Cu6InSn intermetallic [P-6m2] by PBEsol => cell volume 110.2 Å³, number of formula units Z 1
PdNiGeSi [Pm] by WC => unit cell volume (Z = 4) 224.6 Å³